Hf5Ga3 (space group P4/mmm) was studied in PET-OMat-S (machine-learned potential) (remark: doubtful: it relaxed to a cell whose proportions differ from the given one's by over 8%), where its bulk modulus B equals 111 GPa.
Within r2SCAN+rVV10, SnMnBaSe4 (space group Fdd2, #43) is found to have a bulk modulus B of 32 GPa.